Within PBEsol, ZrTa₂C₃ (Immm, No. 71) is found to have a unit-cell volume of 137.7 Å³, a number of formula units Z of 2 and a volume per atom of 11.47 Å³.

Within LDA, CdS (R3m) is found to have a unit cell volume (hexagonal axes) of 439.6 Å³ and a number of formula units Z of 9.

Zr₂Hf₂CN₃ (I4/mmm, No. 139) was studied in PET-OMAD-S (machine-learned potential), where its unit cell volume equals 188.7 Å³ and its number of formula units Z equals 2.

C54 TiSi₂ was studied in r2SCAN, where its cell volume equals 335.3 Å³ and its number of formula units Z equals 8.

OsO₄ (C2/c, No. 15) was studied in r2SCAN, where its conventional cell volume (Z = 4) equals 323.8 Å³ and its volume per atom equals 16.19 Å³.

Within PBEsol, In₂Ga₅P₆Sb (R3m, No. 160) is found to have a conventional cell volume (hexagonal axes, Z = 3) of 954.3 Å³ and a volume per atom of 22.72 Å³.

CuPt-ordered Ga₂PAs (R3m, No. 160) was studied in MACE-MPA-0 (machine-learned potential), where its volume of the unit cell (hexagonal axes, 12 atoms) equals 266.5 Å³.

W₃Te₅O (Cm, No. 8) was studied in r2SCAN+rVV10, where its cell volume V equals 436.8 Å³, its number of formula units Z equals 2 and its volume per atom equals 24.27 Å³.

CsZnBAs2O8 (P-1) was studied in LDA, where its volume of the unit cell (26 atoms) equals 378.9 Å³.

Within HSE06, Li3VO4 (P2/c) is found to have a unit cell volume of 134.3 Å³ and a number of formula units Z of 2.

RaBiO₂Br (C2/m, No. 12) was studied in vdW-DF3-opt2, where its cell volume (Z = 4) equals 484.4 Å³.

ZnHfN₂ (R3̄m, No. 166) was studied in PBEsol, where its volume of the unit cell (hexagonal axes, Z = 3) equals 131.1 Å³ and its volume per atom equals 10.93 Å³.

Within r2SCAN, La₂Ga₂AlAs₅ (I4̄m2, No. 119) is found to have a cell volume V of 575.2 Å³, a number of atoms in the cell of 20 and a volume per atom of 28.76 Å³.

LuNbO4 (P2/c) was studied in MACE-MPA-0 (machine-learned potential), where its unit-cell volume (Z = 2) equals 144.8 Å³.

FePt₆Ni (P4/mmm, No. 123) was studied in PBEsol, where its unit cell volume (Z = 1) equals 112.9 Å³.

Within HSE06, Ca₂MoO₄ (Pbam, No. 55) is found to have a unit cell volume (Z = 2) of 177.0 Å³ and a volume per atom of 12.64 Å³.